Computed values

CaMg3Mn2N4 (P3m1, #156) was studied in HSE06 hybrid DFT, where its theoretical minimum direct band gap equals 1.90 eV.
Within HSE06 hybrid DFT, BaHgTe2 (Pmc21, #26) is found to have a theoretical minimum direct band gap of 1.38 eV.
Within HSE06 hybrid DFT, LiBF4 (I-4, #82) is found to have a theoretical minimum direct band gap of 10.26 eV, a calculated density of 1.63 g/cm^3 and a decomposition energy (negative if stable) of -93 meV/atom. In experiments on LiBF4 (P3121), the density is 1.967 g/cm³.
Within r2SCAN meta-GGA, AgZn2InS4 (Pc) is found to have a theoretical minimum direct band gap of 1.54 eV.
RbLuO2 (R-3m, #166) was studied in HSE06 hybrid DFT, where its theoretical minimum direct band gap equals 5.27 eV.
NaGaI3Cl (P21/c) was studied in DFT (PBEsol), where its theoretical minimum direct band gap equals 2.71 eV.
Mg3Fe2H14 (P-4, #81) (spin polarization neglected) was studied in r2SCAN meta-GGA, where its theoretical minimum direct band gap equals 3.01 eV.
Within HSE06 hybrid DFT, LuInSe2 (R-3m, #166) is found to have a theoretical minimum direct band gap of 2.05 eV.
YAgTe2 (P212121, #19) was studied in HSE06 hybrid DFT, where its theoretical minimum direct band gap equals 1.30 eV.
Within HSE06 hybrid DFT, K2PdBr5 (C2/m) is found to have a theoretical minimum direct band gap of 0.93 eV.
ordered Ge0.75Si0.25O2 (P3221, #154) was studied in HSE06 hybrid DFT, where its theoretical minimum direct band gap equals 5.88 eV.
Within HSE06 hybrid DFT, Rb2SiO3 (Cmcm, #63) is found to have a theoretical minimum direct band gap of 5.27 eV.